Simulation summary

| formula | symmetry | method | result |
|---|---|---|---|
| LaN2 | C2/c | DFT (r2SCAN) | La-5d N(E_F) per eV per La atom 0.14; La-4f N(E_F) per eV per La atom 0.20; N-2p N(E_F) per eV per N atom 0.55 |
| AlHo2Si2 | Immm | DFT (r2SCAN) | L* value 76; CIELAB a* (+ red, − green) -1; b* coordinate in CIELAB colour space 1; chroma (C*_ab) 1 |